First-principles data

| crystal | space group | case | theory | result |
|---|---|---|---|---|
| BeCu2I4 | I-42m, no. 121 | - | r2SCAN+rVV10 | formation energy -0.37 eV per atom |
| LaHTe | P4/nmm, no. 129 | - | r2SCAN+rVV10 | crystal density 6.59 g cm⁻³; decomposition energy (negative if stable) 81 meV atom⁻¹; cohesive energy of the solid 4.45 eV per atom |
| BeB6C | C2/m | - | r2SCAN meta-GGA | crystal density 2.52 g cm⁻³; decomposition energy (negative if stable) -37 meV atom⁻¹; cohesive energy of the solid 6.26 eV per atom |
| HfGeTe3Se | P2_1/m, no. 11 | - | r2SCAN meta-GGA | formation energy -0.63 eV per atom |
| LuCuSb2 | P4/nmm | - | PBEsol with the coupling to phonons | linear specific heat coefficient 3.47 mJ/(mol K²) |
| Ir4CoTa | Amm2, no. 38 | - | DFT (PBE) | crystal density 19.32 g cm⁻³; decomposition energy (negative if stable) 171 meV atom⁻¹; cohesive energy of the solid 7.37 eV per atom; DOS at the Fermi level 1.18 per eV per atom |
| ZnPt3SO5 | Pm, no. 6 | - | DFT (PBE) | crystal density 9.973 g cm⁻³; mean nearest-neighbor separation 2.043 Å; lattice parameter a 6.187 Å; b-axis length 3.307 Å; c lattice constant 6.620 Å; interaxial angle β in the conventional cell 110.4 degrees |
| Ag3AuBr4 | P-42m | - | r2SCAN, averaged at 300 K | average hole effective mass 1.21 m₀ |
| hcp lutetium | - | +3% biaxial (0001) strain at constant perpendicular cell length | DFT (PBE) | minimum optical phonon frequency ω_min at the Γ point (imaginary modes negative) 67.77 cm-1 |
| Ba7Al10 | R-3m | - | r2SCAN meta-GGA | crystal density 3.91 g cm⁻³; cohesive energy of the solid 3.25 eV per atom |
| BiI2Br | C2/m | - | r2SCAN+rVV10 | formation energy -0.58 eV per atom |
| V4Li3N8 | P-4, no. 81 | - | r2SCAN meta-GGA | crystal density 3.03 g cm⁻³; decomposition energy (negative if stable) 215 meV atom⁻¹; cohesive energy of the solid 4.90 eV per atom; DOS at the Fermi level 0.18 per eV per atom |
| Ag2NaPS4 | I-42m, no. 121 | - | r2SCAN+rVV10 | magnetic moment 0.00 Bohr magnetons per atom |
| ScLu2RbO5 | P-6m2, no. 187 | - | HSE06 hybrid DFT | computed band gap 4.67 eV |
| Rh5La3B3 | Pmm2, no. 25 | - | r2SCAN meta-GGA | formation energy -0.69 eV per atom |
| BeB2S4 | I-4, no. 82 | - | GW (G0W0 from r2SCAN) | computed band gap 3.80 eV |